DFT results

When Li2MgThTe4 (space group P2/m, #10) is calculated with DFT-HSE06 (remark: doubtful), the hole mass (harmonic mean over directions) is 0.541 m_e. We ran DFT-PBEsol on Ca2PdZn2 (space group Immm, #71) and found that its volume is 21.3 Å³ per atom. When CB electrons in cadmium metavanadate (CdV2O6) (space group C2/m, #12) is calculated with r²SCAN+SOC, the Seebeck coefficient at 300 K (doping 1e+18 per cm³) is -741 μV/K, the Seebeck coefficient at 300 K (doping 1e+19 per cm³) is -543 μV/K, the Seebeck coefficient at 300 K (doping 1e+20 per cm³) is -345 μV/K and the Seebeck coefficient at 300 K (doping 1e+21 per cm³) is -152 μV/K. When hole carriers in D022 tantalum trialuminide (space group I4/mmm, #139) is calculated with HSE06+SOC, the highest power factor over relaxation time (300 K) is 11 ×10¹⁰ W/(m K² s), the highest power factor over relaxation time (600 K) is 15 ×10¹⁰ W/(m K² s) and the highest power factor over relaxation time (900 K) is 17 ×10¹⁰ W/(m K² s).